First-principles data

Within PBEsol, Ca1 O6 P2 Pd1 [R3, #146] is found to have a mean electron effective mass of 0.66 electron masses. Na₂PuO₄ (sodium plutonium oxide) [Pbam, #55] was studied in r2SCAN, where its mean electron effective mass equals 3.20 electron masses. ordered Sn₀.₇₅Ge₀.₂₅S₂ [P1, #1] was studied in rev-vdW-DF2, where its mean electron effective mass equals 0.29 electron masses. Within r2SCAN+rVV10, Cl5 H1 Pu1 [C2/c, #15] is found to have a mean electron effective mass of 6.60 electron masses. Within MGGAC, Sc2GeSnO6 [R3] is found to have a mean electron effective mass of 0.78 electron masses. Within r2SCAN+rVV10, Cs₂KGaP₂ (cesium potassium gallium phosphide) [Ibam, #72] is found to have a mean electron effective mass of 0.24 electron masses. C22H18N2O4 [P-1] was studied in r2SCAN+rVV10, where its mean electron effective mass equals 8.70 electron masses. Within r2SCAN, As1 Au3 S4 [Pmn2₁, #31] (remark: doubtful: the gap is so narrow that the bands may be inverted) is found to have a mean electron effective mass of 1.17 electron masses. Within r2SCAN, Li₄PtTiO₆ (lithium platinum titanium oxide) [C2, #5] is found to have a mean electron effective mass of 4.60 electron masses. Within r2SCAN, KMgP (potassium magnesium phosphide) [P4/nmm, #129] is found to have a mean electron effective mass of 0.25 electron masses. Within r2SCAN+rVV10, RbNbOBr4 [C2] is found to have a mean electron effective mass of 2.60 electron masses. Ba₂PuTiO₆ (barium plutonium titanium oxide) [Fm3̄m, #225] was studied in r2SCAN, where its mean electron effective mass equals 32.00 electron masses. Mn₄Si₇ (manganese silicide) [P4̄c2, #116] (+0.8% uniaxial strain parallel to [001]) was studied in HISS, where its mean electron effective mass equals 1.22 electron masses. Within r2SCAN+rVV10, Sb₂O₃ (diantimony trioxide) [C2/m, #12] is found to have a mean electron effective mass of 0.46 electron masses. the Ti-Co-Os-Al compound TiCoOsAl [F4̄3m, #216] was studied in r2SCAN, where its mean electron effective mass equals 1.20 electron masses. Within LDA, NaMgAsO4 [I-4] is found to have a mean electron effective mass of 0.47 electron masses. Within r2SCAN, FrBi₂F₇ (francium bismuth fluoride) [Cmmm, #65] is found to have a mean electron effective mass of 0.64 electron masses. Within r2SCAN+U, Mn₁₁Ta₄O₂₁ (manganese tantalum oxide) [P3̄c1, #165] is found to have a mean electron effective mass of 1.20 electron masses. H2 I1 K1 S1 [Pmma, #51] was studied in r2SCAN+rVV10, where its mean electron effective mass equals 0.44 electron masses. Rb₃SrCd₂Cl₉ (rubidium strontium cadmium chloride) [P3̄m1, #164] was studied in r2SCAN+rVV10, where its mean electron effective mass equals 0.40 electron masses. Within r2SCAN+rVV10, C₈H₁₇NO₈ [P1̄, #2] is found to have a mean electron effective mass of 9.10 electron masses. Ge1 Mg1 O8 P2 [C2/m, #12] was studied in r2SCAN, where its mean electron effective mass equals 0.60 electron masses. ScIn₂N₃ (scandium indium nitride) [P3̄m1, #164] was studied in r2SCAN, where its mean electron effective mass equals 0.17 electron masses. YMnW₂O₈ (yttrium manganese tungsten oxide) [P1, #1] was studied in r2SCAN+U, where its mean electron effective mass equals 6.70 electron masses.